DFT results

Al2Pt3Ni (Cmmm)
functional: DFT (r2SCAN)
shear modulus: 80.3 GPa
Young's modulus: 215 GPa
Poisson ratio: 0.34
density: 14.1 g/cm³
hydrostatic bulk modulus: 222 GPa
universal anisotropy index: 0.95

Mg5Pt4Au (P4/mmm)
functional: DFT (r2SCAN)
shear modulus: 57.3 GPa
Young's modulus: 149 GPa
Poisson ratio: 0.30
density: 11.5 g/cm³
hydrostatic bulk modulus: 125 GPa
universal anisotropy index: 0.94

Fe2Sr2O5 (Ima2)
functional: r²SCAN+U
shear modulus: 57 GPa
Young's modulus: 149 GPa

NaCl-type LaTe
functional: r²SCAN+rVV10
shear modulus: 24 GPa
Young's modulus: 64 GPa

Cr4Cu3SrO12 (Im-3)
functional: r²SCAN+U
shear modulus: 122 GPa
Young's modulus: 310 GPa
Poisson ratio: 0.27
density: 5.84 g/cm³
hydrostatic bulk modulus: 222 GPa
universal anisotropy index: 0.05

NiMgF5 (P21/c)
functional: r²SCAN+U
shear modulus: 44.2 GPa
Young's modulus: 110 GPa
Poisson ratio: 0.25
density: 3.76 g/cm³
hydrostatic bulk modulus: 68.4 GPa
universal anisotropy index: 1.1

Zr2La2O5Te2 (I4/mmm)
functional: r²SCAN+rVV10
shear modulus: 40.3 GPa
Young's modulus: 99.5 GPa
Poisson ratio: 0.24
density: 5.85 g/cm³
hydrostatic bulk modulus: 48.3 GPa
universal anisotropy index: 2.8

AgInGeS4 (I-4)
functional: r²SCAN+rVV10
shear modulus: 13.7 GPa
Young's modulus: 36.6 GPa
Poisson ratio: 0.33
density: 4.16 g/cm³
hydrostatic bulk modulus: 35.9 GPa
universal anisotropy index: 1.6

SnY4Te3 (Cmmm)
functional: r²SCAN+rVV10
shear modulus: 36.4 GPa
Young's modulus: 91.6 GPa
Poisson ratio: 0.26
density: 6.06 g/cm³
hydrostatic bulk modulus: 63.4 GPa
universal anisotropy index: 1.7

CoBe (Pm-3m)
functional: DFT (r2SCAN)
shear modulus: 119 GPa
Young's modulus: 299 GPa
Poisson ratio: 0.26
density: 6.62 g/cm³
hydrostatic bulk modulus: 208 GPa
universal anisotropy index: 0.74
measured: density 6.307 g/cm³ (X-ray density)

SbB3O6 (C2)
functional: r²SCAN+rVV10
shear modulus: 44 GPa
Young's modulus: 108 GPa

ScNaSeS (R3m)
functional: DFT (r2SCAN)
shear modulus: 35.0 GPa
Young's modulus: 85.7 GPa
Poisson ratio: 0.22
density: 3.46 g/cm³
hydrostatic bulk modulus: 51.0 GPa
universal anisotropy index: 0.34

ordered CoGe0.5Si0.5 (P21)
functional: DFT (r2SCAN)
shear modulus: 106 GPa
Young's modulus: 273 GPa
Poisson ratio: 0.28
density: 8.06 g/cm³
hydrostatic bulk modulus: 209 GPa
universal anisotropy index: 0.04

Pt5Pd2Co (I4/mmm)
functional: DFT (r2SCAN)
shear modulus: 80.2 GPa
Young's modulus: 216 GPa
Poisson ratio: 0.35
density: 17.5 g/cm³
hydrostatic bulk modulus: 233 GPa
universal anisotropy index: 0.39

SnPt4Pd4 (I4/mmm)
functional: DFT (r2SCAN)
shear modulus: 55.0 GPa
Young's modulus: 152 GPa
Poisson ratio: 0.38
density: 15.8 g/cm³
hydrostatic bulk modulus: 215 GPa
universal anisotropy index: 0.90

RhSi2O13P3 (P321)
functional: DFT (r2SCAN)
shear modulus: 42.2 GPa
Young's modulus: 97.4 GPa
Poisson ratio: 0.15
density: 3.05 g/cm³
hydrostatic bulk modulus: 46.3 GPa
universal anisotropy index: 0.08

K2MnF5·H2O (P21/m)
functional: r²SCAN+U
shear modulus: 11.1 GPa
Young's modulus: 28.3 GPa
Poisson ratio: 0.27
density: 2.79 g/cm³
hydrostatic bulk modulus: 14.8 GPa
universal anisotropy index: 2.9
measured: density 2.79 g/cm³ (X-ray density)

MgB12C2 (Imma)
functional: DFT (r2SCAN)
shear modulus: 227 GPa
Young's modulus: 514 GPa

RhRuZrY4N (C2)
functional: DFT-PBEsol
shear modulus: 36 GPa
Young's modulus: 96 GPa

NiBSe3 (C2/m)
functional: r²SCAN+rVV10
shear modulus: 24.9 GPa
Young's modulus: 63.9 GPa
Poisson ratio: 0.28
density: 5.65 g/cm³
hydrostatic bulk modulus: 33.3 GPa
universal anisotropy index: 12

Sr2MgAg (P4/mmm)
functional: DFT (r2SCAN)
shear modulus: 11.8 GPa
Young's modulus: 30.7 GPa
Poisson ratio: 0.30
density: 3.86 g/cm³
hydrostatic bulk modulus: 24.9 GPa
universal anisotropy index: 0.62

Zr2Sb (I4/mmm)
functional: DFT (r2SCAN)
shear modulus: 35.4 GPa
Young's modulus: 96.1 GPa
Poisson ratio: 0.36
density: 7.42 g/cm³
hydrostatic bulk modulus: 113 GPa
universal anisotropy index: 1.7

TiGeO4 (Cmcm)
functional: DFT (r2SCAN)
shear modulus: 65 GPa
Young's modulus: 162 GPa

GaIn2F5 (P4/mmm)
functional: DFT (r2SCAN)
shear modulus: 9.9 GPa
Young's modulus: 26.7 GPa
Poisson ratio: 0.35
density: 4.41 g/cm³
hydrostatic bulk modulus: 25.7 GPa
universal anisotropy index: 3.5